Calculated properties

1. ScTaOs2 [Fm-3m]: r²SCAN volume of the unit cell (16 atoms) 256.8 Å³
2. CuZnSe2 [R3m]: optB86b-vdW volume of the unit cell (hexagonal axes) 259.7 Å³, number of formula units Z 3, volume per atom 21.64 Å³
3. C2N4O4Te3 [C2/c, monoclinic]: HSE06+D3 volume of the unit cell (52 atoms) 981.1 Å³
4. In2B2N3P [Cm, monoclinic]: rev-vdW-DF2 volume of the unit cell (Z = 2) 199.4 Å³